DFT results

r²SCAN+U predicts that manganese iron chromium oxide (Mn2FeCr3O8) (R-3m) has a vibrational free energy at 50 K of 71 meV/atom, a vibrational free energy at 100 K of 70 meV/atom, a vibrational free energy at 200 K of 64 meV/atom, a vibrational free energy at 298 K of 50 meV/atom, a vibrational free energy at 600 K of -26 meV/atom and a vibrational free energy at 1000 K of -181 meV/atom.

r²SCAN+U predicts that cobalt rhodium oxide (CoRh2O4) (Fd-3m) has a vibrational free energy at 50 K of 72 meV/atom, a vibrational free energy at 100 K of 71 meV/atom, a vibrational free energy at 200 K of 64 meV/atom, a vibrational free energy at 298 K of 51 meV/atom, a vibrational free energy at 600 K of -26 meV/atom and a vibrational free energy at 1000 K of -182 meV/atom.

DFT (r2SCAN) predicts that Ge(TeO3)2 (P21/c) has a vibrational free energy at 50 K of 71 meV/atom, a vibrational free energy at 100 K of 69 meV/atom, a vibrational free energy at 200 K of 59 meV/atom, a vibrational free energy at 298 K of 42 meV/atom, a vibrational free energy at 600 K of -45 meV/atom and a vibrational free energy at 1000 K of -215 meV/atom.

r²SCAN+rVV10 gives LiSrBi intermetallic (Pnma) a vibrational free energy at 50 K of 27 meV/atom, a vibrational free energy at 100 K of 21 meV/atom, a vibrational free energy at 200 K of -4 meV/atom, a vibrational free energy at 298 K of -40 meV/atom, a vibrational free energy at 600 K of -192 meV/atom and a vibrational free energy at 1000 K of -454 meV/atom.

DFT (r2SCAN) gives hafnium aluminum nitride (Hf6Al6N) (Fd-3m) a vibrational free energy at 50 K of 41 meV/atom, a vibrational free energy at 100 K of 39 meV/atom, a vibrational free energy at 200 K of 24 meV/atom, a vibrational free energy at 298 K of 0.0 meV/atom, a vibrational free energy at 600 K of -116 meV/atom and a vibrational free energy at 1000 K of -328 meV/atom.

DFT (r2SCAN) predicts that calcium fluoride (Ca3F7) (C2/m) has a vibrational free energy at 50 K of 45 meV/atom, a vibrational free energy at 100 K of 43 meV/atom, a vibrational free energy at 200 K of 31 meV/atom, a vibrational free energy at 298 K of 9 meV/atom, a vibrational free energy at 600 K of -97 meV/atom and a vibrational free energy at 1000 K of -297 meV/atom.

r²SCAN+U gives SrNi2TeO6 (R3) a vibrational free energy at 50 K of 64 meV/atom, a vibrational free energy at 100 K of 63 meV/atom, a vibrational free energy at 200 K of 54 meV/atom, a vibrational free energy at 298 K of 37 meV/atom, a vibrational free energy at 600 K of -51 meV/atom and a vibrational free energy at 1000 K of -223 meV/atom.

r²SCAN+rVV10 predicts that Bi2OSe2 (Cmc21) has a vibrational free energy at 50 K of 26 meV/atom, a vibrational free energy at 100 K of 19 meV/atom, a vibrational free energy at 200 K of -7 meV/atom, a vibrational free energy at 298 K of -44 meV/atom, a vibrational free energy at 600 K of -200 meV/atom and a vibrational free energy at 1000 K of -468 meV/atom.

DFT (r2SCAN) gives lithium magnesium aluminum hydride (LiMgAl3H12) (P21/c) a vibrational free energy at 50 K of 150 meV/atom, a vibrational free energy at 100 K of 149 meV/atom, a vibrational free energy at 200 K of 143 meV/atom, a vibrational free energy at 298 K of 132 meV/atom, a vibrational free energy at 600 K of 75 meV/atom and a vibrational free energy at 1000 K of -43 meV/atom.

DFT (r2SCAN) predicts that Ag2CuP2O7 (C2/c) has a vibrational free energy at 50 K of 79 meV/atom, a vibrational free energy at 100 K of 76 meV/atom, a vibrational free energy at 200 K of 63 meV/atom, a vibrational free energy at 298 K of 43 meV/atom, a vibrational free energy at 600 K of -52 meV/atom and a vibrational free energy at 1000 K of -230 meV/atom.

DFT (r2SCAN) predicts that AgPdO(PO4) (P-1) has a vibrational free energy at 50 K of 76 meV/atom, a vibrational free energy at 100 K of 74 meV/atom, a vibrational free energy at 200 K of 63 meV/atom, a vibrational free energy at 298 K of 46 meV/atom, a vibrational free energy at 600 K of -42 meV/atom and a vibrational free energy at 1000 K of -212 meV/atom.

DFT (r2SCAN) predicts that stannite Cu2BeSnS4 has a vibrational free energy at 50 K of 44 meV/atom, a vibrational free energy at 100 K of 41 meV/atom, a vibrational free energy at 200 K of 26 meV/atom, a vibrational free energy at 298 K of 2 meV/atom, a vibrational free energy at 600 K of -114 meV/atom and a vibrational free energy at 1000 K of -324 meV/atom.

DFT (r2SCAN) predicts that CaAgP (Pnma) has a vibrational free energy at 50 K of 30 meV/atom, a vibrational free energy at 100 K of 26 meV/atom, a vibrational free energy at 200 K of 6 meV/atom, a vibrational free energy at 298 K of -25 meV/atom, a vibrational free energy at 600 K of -163 meV/atom and a vibrational free energy at 1000 K of -405 meV/atom.

DFT (r2SCAN) gives FrOs2O6 (Fd-3m) a vibrational free energy at 50 K of 60 meV/atom, a vibrational free energy at 100 K of 58 meV/atom, a vibrational free energy at 200 K of 45 meV/atom, a vibrational free energy at 298 K of 24 meV/atom, a vibrational free energy at 600 K of -76 meV/atom and a vibrational free energy at 1000 K of -265 meV/atom.

r²SCAN+U gives NaNi(SO4)F (C2/c) a vibrational free energy at 50 K of 80 meV/atom, a vibrational free energy at 100 K of 78 meV/atom, a vibrational free energy at 200 K of 68 meV/atom, a vibrational free energy at 298 K of 51 meV/atom, a vibrational free energy at 600 K of -35 meV/atom and a vibrational free energy at 1000 K of -201 meV/atom.

DFT (r2SCAN) predicts that perovskite CuSeO3 has a vibrational free energy at 50 K of 65 meV/atom, a vibrational free energy at 100 K of 63 meV/atom, a vibrational free energy at 200 K of 53 meV/atom, a vibrational free energy at 298 K of 35 meV/atom, a vibrational free energy at 600 K of -55 meV/atom and a vibrational free energy at 1000 K of -231 meV/atom.

DFT (r2SCAN) predicts that LaIn3 (Pm-3m) has a vibrational free energy at 50 K of 15 meV/atom, a vibrational free energy at 100 K of 7 meV/atom, a vibrational free energy at 200 K of -25 meV/atom, a vibrational free energy at 298 K of -68 meV/atom, a vibrational free energy at 600 K of -247 meV/atom and a vibrational free energy at 1000 K of -544 meV/atom.

r²SCAN+U gives CrO(PO4) (Pnma) a vibrational free energy at 50 K of 94 meV/atom, a vibrational free energy at 100 K of 93 meV/atom, a vibrational free energy at 200 K of 85 meV/atom, a vibrational free energy at 298 K of 72 meV/atom, a vibrational free energy at 600 K of 1 meV/atom and a vibrational free energy at 1000 K of -145 meV/atom.

DFT (r2SCAN) gives L21 Ru2MnGa a vibrational free energy at 50 K of 37 meV/atom, a vibrational free energy at 100 K of 35 meV/atom, a vibrational free energy at 200 K of 20 meV/atom, a vibrational free energy at 298 K of -4 meV/atom, a vibrational free energy at 600 K of -122 meV/atom and a vibrational free energy at 1000 K of -337 meV/atom.

r²SCAN+rVV10 gives Al2Si4O10(O2) (P-1) a vibrational free energy at 50 K of 101 meV/atom, a vibrational free energy at 100 K of 100 meV/atom, a vibrational free energy at 200 K of 96 meV/atom, a vibrational free energy at 298 K of 85 meV/atom, a vibrational free energy at 600 K of 25 meV/atom and a vibrational free energy at 1000 K of -105 meV/atom.

DFT (r2SCAN) predicts that SrCuSF (P4/nmm) has a vibrational free energy at 50 K of 33 meV/atom, a vibrational free energy at 100 K of 29 meV/atom, a vibrational free energy at 200 K of 10 meV/atom, a vibrational free energy at 298 K of -20 meV/atom, a vibrational free energy at 600 K of -153 meV/atom and a vibrational free energy at 1000 K of -388 meV/atom.

DFT (r2SCAN) predicts that Sr2ZnCoO2Se2 (P3m1) has a vibrational free energy at 50 K of 38 meV/atom, a vibrational free energy at 100 K of 34 meV/atom, a vibrational free energy at 200 K of 16 meV/atom, a vibrational free energy at 298 K of -12 meV/atom, a vibrational free energy at 600 K of -139 meV/atom and a vibrational free energy at 1000 K of -366 meV/atom.

r²SCAN+rVV10 predicts that Ge(SO4)2 (C2/c) has a vibrational free energy at 50 K of 99 meV/atom, a vibrational free energy at 100 K of 97 meV/atom, a vibrational free energy at 200 K of 89 meV/atom, a vibrational free energy at 298 K of 76 meV/atom, a vibrational free energy at 600 K of 5 meV/atom and a vibrational free energy at 1000 K of -140 meV/atom.

DFT (r2SCAN) gives dysprosium platinum boride (DyPt3B) (P4mm) a vibrational free energy at 50 K of 33 meV/atom, a vibrational free energy at 100 K of 28 meV/atom, a vibrational free energy at 200 K of 6 meV/atom, a vibrational free energy at 298 K of -27 meV/atom, a vibrational free energy at 600 K of -169 meV/atom and a vibrational free energy at 1000 K of -416 meV/atom.

r²SCAN+rVV10 gives C6H4CuN5 (P-1) a vibrational free energy at 50 K of 182 meV/atom, a vibrational free energy at 100 K of 181 meV/atom, a vibrational free energy at 200 K of 175 meV/atom, a vibrational free energy at 298 K of 166 meV/atom, a vibrational free energy at 600 K of 117 meV/atom and a vibrational free energy at 1000 K of 13 meV/atom.

r²SCAN+rVV10 predicts that GeSb2Te4 (R3m) has a vibrational free energy at 50 K of 16 meV/atom, a vibrational free energy at 100 K of 7 meV/atom, a vibrational free energy at 200 K of -24 meV/atom, a vibrational free energy at 298 K of -68 meV/atom, a vibrational free energy at 600 K of -246 meV/atom and a vibrational free energy at 1000 K of -543 meV/atom.

DFT (r2SCAN) gives Y2Mo3O12 (Pba2) a vibrational free energy at 50 K of 70 meV/atom, a vibrational free energy at 100 K of 68 meV/atom, a vibrational free energy at 200 K of 56 meV/atom, a vibrational free energy at 298 K of 37 meV/atom, a vibrational free energy at 600 K of -58 meV/atom and a vibrational free energy at 1000 K of -237 meV/atom.

r²SCAN+rVV10 predicts that Be2(BO3)(OH)·H2O (P1) has a vibrational free energy at 50 K of 168 meV/atom, a vibrational free energy at 100 K of 168 meV/atom, a vibrational free energy at 200 K of 164 meV/atom, a vibrational free energy at 298 K of 157 meV/atom, a vibrational free energy at 600 K of 112 meV/atom and a vibrational free energy at 1000 K of 11 meV/atom.

DFT (r2SCAN) gives molybdenum manganese phosphide (MoMn2P12) (C2/c) a vibrational free energy at 50 K of 61 meV/atom, a vibrational free energy at 100 K of 61 meV/atom, a vibrational free energy at 200 K of 54 meV/atom, a vibrational free energy at 298 K of 40 meV/atom, a vibrational free energy at 600 K of -41 meV/atom and a vibrational free energy at 1000 K of -206 meV/atom.

DFT (r2SCAN) gives lithium cobalt sulfide (LiCo5S8) (F-43m) a vibrational free energy at 50 K of 50 meV/atom, a vibrational free energy at 100 K of 49 meV/atom, a vibrational free energy at 200 K of 39 meV/atom, a vibrational free energy at 298 K of 20 meV/atom, a vibrational free energy at 600 K of -77 meV/atom and a vibrational free energy at 1000 K of -263 meV/atom.

r²SCAN+U gives MnFeSbO6 (P42nm) a vibrational free energy at 50 K of 76 meV/atom, a vibrational free energy at 100 K of 75 meV/atom, a vibrational free energy at 200 K of 69 meV/atom, a vibrational free energy at 298 K of 57 meV/atom, a vibrational free energy at 600 K of -16 meV/atom and a vibrational free energy at 1000 K of -167 meV/atom.

DFT (r2SCAN) gives GaAlN2 (I-42d) a vibrational free energy at 50 K of 89 meV/atom, a vibrational free energy at 100 K of 88 meV/atom, a vibrational free energy at 200 K of 83 meV/atom, a vibrational free energy at 298 K of 73 meV/atom, a vibrational free energy at 600 K of 10 meV/atom and a vibrational free energy at 1000 K of -126 meV/atom.